Computed values

Cs3Na3As2 (R-3m) by r²SCAN -> conventional cell volume (hexagonal axes) 979.6 Å³, number of formula units Z 3
NaP2 (C2/m) by r²SCAN -> conventional cell volume (12 atoms) 255.6 Å³
BaCdSiSe4 (Ama2) by r2SCAN+rVV10 -> conventional cell volume 815.6 Å³, number of atoms in the cell 28, volume per atom 29.13 Å³
ScPt2Sn (Fm-3m) by r²SCAN -> conventional cell volume 283.5 Å³, number of formula units Z 4
NbWSe3Te (P3m1) by r2SCAN+rVV10 -> conventional cell volume (Z = 1) 136.4 Å³, volume per atom 22.74 Å³
Zn2SiO4-I by revPBE+D3 -> conventional cell volume (hexagonal axes, 126 atoms) 1599 Å³
C16H30N4O2S2 (P-1) by r2SCAN+rVV10 -> conventional cell volume 457.9 Å³, number of atoms in the cell 54
KInSe2 (I-42d) by r2SCAN+rVV10 -> conventional cell volume (Z = 4) 504.3 Å³, volume per atom 31.52 Å³
TaRhNi4 (F-43m) by r²SCAN -> conventional cell volume (Z = 4) 285.8 Å³
Rb3Sb2Br9 (P-3m1) by HSE06+D3 -> conventional cell volume 488.7 Å³, number of atoms in the cell 14
Cd2Sn2NAs3 (C2) by HSE -> conventional cell volume (16 atoms) 390.4 Å³
Ca3Cr2Si3O12 (Ia-3d) by GGA-PBEsol -> conventional cell volume 1715 Å³, number of formula units Z 8
NpCu2As2 (P-3m1) by r²SCAN -> conventional cell volume (Z = 1) 94.75 Å³
MgMn2O4 (Fddd) by MACE-MPA-0 (machine-learned potential) (remark: doubtful) -> conventional cell volume 649.1 Å³, number of formula units Z 8
BaSrHfZrO6 (F-43m) by PBE0 -> conventional cell volume 574.4 Å³, number of formula units Z 4
Ca5PdAu4 (P4/mmm) by r²SCAN -> conventional cell volume 230.8 Å³, number of atoms in the cell 10
Ba3BPO3 (P63/mmc) by PET-MAD-S 1.6 (machine-learned potential) -> conventional cell volume 358.3 Å³, number of atoms in the cell 16
RhNiSi3Ge (Pm) by r²SCAN -> conventional cell volume 174.2 Å³, number of atoms in the cell 12
TiO2 (P3221) by GGA-PBEsol -> conventional cell volume (9 atoms) 177.6 Å³
NbW2Mo3 (C2/m) by r²SCAN -> conventional cell volume (Z = 2) 192.8 Å³
SrP5 (P21/m) by r²SCAN -> conventional cell volume (Z = 2) 272.6 Å³
Mg3ZnS4 (Pm-3m) by r²SCAN -> conventional cell volume 137.5 Å³, number of formula units Z 1
Ag2GeWO6 (R3) by r²SCAN -> conventional cell volume (hexagonal axes) 380.4 Å³, number of atoms in the cell 30
Pb2MgSnTe4 (P2/m) by GGA-PBEsol -> conventional cell volume (8 atoms) 247.8 Å³